DFT results

## garnet-type Na3Li3Fe2F12
r²SCAN+U results
formation energy: -2.95 eV/atom

## tetragonal CsBaNpO4 (I4mm, tetragonal)
r²SCAN+U results
energy above hull: 24 meV/atom
density: 6.89 g/cm³